Compound; Symmetry; Theory; Wavelength of the reflectance dip [nm]; Reflectance at the local minimum of the reflection spectrum [%]
BaPd2InSi; P4/nmm; r2SCAN meta-GGA; 650; 60
Sc4Ni7Ge6; Im-3m; r2SCAN meta-GGA; 410; 41
La6As3SeS2; C2/m; r2SCAN+rVV10; 390; 24
Sc2RuAu; P4/mmm; r2SCAN meta-GGA; 560; 39
ZrCo2Pt; P4/mmm; r2SCAN meta-GGA; 420; 56
ErHg; Pm-3m; r2SCAN meta-GGA; 620; 49
YScIn; P6_3/mmc; r2SCAN meta-GGA; 460; 42
Ti3IrS8; R-3m; r2SCAN+rVV10; 410; 27
InNb6Te3Se5; P-6; r2SCAN meta-GGA; 470; 42
Sr3Pd2P4; C2/m; r2SCAN meta-GGA; 610; 34
MgHf2Rh4Zn; R-3m; r2SCAN meta-GGA; 520; 30
BiScS2; C2/c; r2SCAN+rVV10; 720; 28
BaLaCoO4; Cm; r2SCAN+U; 470; 11
Sc5PdPt2; Pbam; r2SCAN meta-GGA; 440; 35
Y3IrPd2In3; P-62m; r2SCAN meta-GGA; 510; 44
Ba2AuGaP; P21/m; r2SCAN+rVV10; 610; 28